r2SCAN+U run on rhombohedral Ta₃W(PO₄)₆ [No. 146] finished: vibrational entropy at 50 K = 48 J/(mol K), vibrational entropy at 100 K = 153 J/(mol K), vibrational entropy at 200 K = 374 J/(mol K), vibrational entropy at 298 K = 568 J/(mol K), vibrational entropy at 600 K = 1017 J/(mol K), vibrational entropy at 1000 K = 1408 J/(mol K)
r2SCAN run on D024 ZrPd₃ [No. 194] finished: vibrational entropy at 50 K = 11.6 J/(mol K), vibrational entropy at 100 K = 46.8 J/(mol K), vibrational entropy at 200 K = 103.6 J/(mol K), vibrational entropy at 298 K = 141.2 J/(mol K), vibrational entropy at 600 K = 209.2 J/(mol K), vibrational entropy at 1000 K = 260.0 J/(mol K)
r2SCAN run on Nb4V2Si5 [Ibam] finished: vibrational entropy at 50 K = 9 J/(mol K), vibrational entropy at 100 K = 54 J/(mol K), vibrational entropy at 200 K = 164 J/(mol K), vibrational entropy at 298 K = 252 J/(mol K), vibrational entropy at 600 K = 429 J/(mol K), vibrational entropy at 1000 K = 566 J/(mol K)
r2SCAN run on monoclinic Ba₂NbN₃ [No. 15] finished: vibrational entropy at 50 K = 22.2 J/(mol K), vibrational entropy at 100 K = 60.6 J/(mol K), vibrational entropy at 200 K = 123.6 J/(mol K), vibrational entropy at 298 K = 169.8 J/(mol K), vibrational entropy at 600 K = 263.4 J/(mol K), vibrational entropy at 1000 K = 337.2 J/(mol K)
r2SCAN run on half-Heusler lithium zinc nitride (LiZnN) finished: vibrational entropy at 50 K = 2.7 J/(mol K), vibrational entropy at 100 K = 12.0 J/(mol K), vibrational entropy at 200 K = 33.3 J/(mol K), vibrational entropy at 298 K = 53.7 J/(mol K), vibrational entropy at 600 K = 98.4 J/(mol K), vibrational entropy at 1000 K = 135.0 J/(mol K)
r2SCAN+rVV10 run on triclinic FeIn₂TeSe₃ [No. 1] finished: vibrational entropy at 50 K = 51.1 J/(mol K), vibrational entropy at 100 K = 119.7 J/(mol K), vibrational entropy at 200 K = 220.5 J/(mol K), vibrational entropy at 298 K = 285.6 J/(mol K), vibrational entropy at 600 K = 405.3 J/(mol K), vibrational entropy at 1000 K = 493.5 J/(mol K)
r2SCAN+U run on orthorhombic lithium hexafluoroferrate(III) (Li3FeF6) finished: vibrational entropy at 50 K = 10 J/(mol K), vibrational entropy at 100 K = 45 J/(mol K), vibrational entropy at 200 K = 131 J/(mol K), vibrational entropy at 298 K = 206 J/(mol K), vibrational entropy at 600 K = 362 J/(mol K), vibrational entropy at 1000 K = 485 J/(mol K)
r2SCAN run on trigonal CsK₂Yb(PO₄)₂ [No. 164] finished: vibrational entropy at 50 K = 41 J/(mol K), vibrational entropy at 100 K = 119 J/(mol K), vibrational entropy at 200 K = 246 J/(mol K), vibrational entropy at 298 K = 342 J/(mol K), vibrational entropy at 600 K = 542 J/(mol K), vibrational entropy at 1000 K = 707 J/(mol K)